We ran r²SCAN on a dilute Cu solute in Hf2TiN2 [C2/m] (remark: it replaces Ti; with a chemical potential of -0.54 eV for the replaced atom) and found that its heat of solution ΔH_sol from the pure element is 1.91 eV. We ran r²SCAN on an isolated Si solute atom in Al3RuSc2 [P6_3/mmc, hexagonal] (remark: it replaces Al; with a chemical potential of -0.85 eV for the replaced atom) and found that its heat of solution ΔH_sol from the pure element is -1.21 eV.